Computed values

We ran PBEsol on HfTaGaC (P-3m1) (ε<sub>biax</sub> = -1% in the (11-20) plane) and found that its minimum optical phonon frequency ω<sub>min</sub> at the Γ point (imaginary modes negative) is 60.40 cm^-1. When interstitial H in K2NiF4-type Ca2SiO4 (I4/mmm) is calculated with r2SCAN with HSE06 band edges, the transition level (+1/-1) above E<sub>v</sub> is 3.46 eV and the transition level (+1/-1) below E<sub>c</sub> is 2.66 eV. When Ba2Ca2As2O (I4/mmm) is calculated with r2SCAN+rVV10, the maximum phonon frequency is 412 cm^-1, the frequency of the uppermost LO branch as q → 0 is 375 cm^-1, the average phonon frequency is 160 cm^-1, the first-moment Debye temperature is 307 K, the largest phonon DOS gap is 0 cm^-1 and the ZPE is 29.7 meV per atom. When V<sub>5</sub>Ge<sub>3</sub>(110) surface (I4/mcm) (terminated by half a layer of Ge over 2 V) is calculated with r²SCAN, the shift of the outer Ge atoms toward the vacuum, relative to the slab midplane is -0.04 Å. We ran PBEsol on Cd substituting for Au in YAuAl (Pnma) (1 in 8) and found that its substitution energy E<sub>sub</sub> is 1.39 eV. When wurtzite cadmium oxide is calculated with r²SCAN, the enthalpy of formation is -1.18 eV/atom. As measured, CdO (monteponite, Fm-3m) has a formation enthalpy of -61.7 kcal/mol (298 K). We ran TASK on Cs<sub>4</sub>Mg<sub>2</sub>Cd<sub>2</sub>Sb<sub>3</sub>P (Fmm2) (at p = 1.5 GPa) and found that its computed minimum vertical band gap is 1.432 eV. We ran r²SCAN on HgAs<sub>2</sub>O<sub>6</sub> (P-31m) (calculated at 300 K) and found that its lattice thermal conductivity κ<sub>L</sub> is 8.7 W/m·K, its lattice contribution to thermal conductivity in the isotopically pure limit is 8.7 W/m·K, its κ<sub>L</sub> at 100 nm grain size is 6.9 W/m·K, its phonon thermal diffusivity D<sub>ph</sub> is 3.4 mm²/s, its isochoric heat capacity per unit volume is 2.55 MJ/(m³ K) and its heat-capacity-weighted anharmonic linewidth (% of frequency) is 1.1.